{"formula": "actinium nickel cobalt oxide Ac2NiCoO6", "sg": "P4/mmm", "xc": "r2SCAN", "total spin moment [μB/formula unit]": 2.89}
{"formula": "Ba4Pd11Cd2 intermetallic", "sg": "R-3m", "xc": "r2SCAN", "magnetic moment [μB/formula unit]": 0.00}
{"formula": "CoS2O7", "sg": "P-1", "xc": "r2SCAN", "remark": "another spin order may be lower", "magnetic moment [μB/formula unit]": 3.0}
{"formula": "barium titanium oxide Ba2TiO4", "sg": "P21/c", "xc": "r2SCAN", "magnetic moment [μB/formula unit]": 0.00}